* Li₂PbTiSe₄ [Pmm2, no. 25]: GGA-PBE unit-cell volume 187.1 Å³, number of atoms in the cell 8
* CsTc₃Te₃ [P6₃/m, no. 176]: r2SCAN+rVV10 unit-cell volume (14 atoms) 397.0 Å³
* K3Ge13Si4 [Fd-3m]: r²SCAN unit-cell volume (Z = 8) 3706 Å³
* CoCr(BO₃)₂ [R3̄, no. 148]: r2SCAN+U unit-cell volume (hexagonal axes) 249.0 Å³, number of formula units Z 3